Calculated properties

| Compound | Symmetry | Functional | Result |
|---|---|---|---|
| HgZn4Te5 | I-4m2 | DD-r2SCANH | calculated min. direct gap 1.547 eV |
| IrLa2O2P2Rh | P-4m2, #115 | r²SCAN | D(E_F) with spin-orbit interaction 0.46 per eV per atom; cohesive energy E_c including the spin-orbit interaction 6.20 eV atom⁻¹ |